First-principles data

At the DFT (r2SCAN) level, a film of B₀.₈Al₀.₂O₁.₅ on Si (remark: a learned potential made the glass; this method failed its lab check) shows a dielectric film density of 1.843 g/cm³ and a high-frequency dielectric constant of the insulator of 2.093.

At the DFT (r2SCAN) level, a film of P₀.₉Al₀.₁O₂.₄ on 4H-SiC (remark: a learned potential made the glass) shows a dielectric film density of 1.85 g/cm³ and a high-frequency dielectric constant of the insulator of 1.94.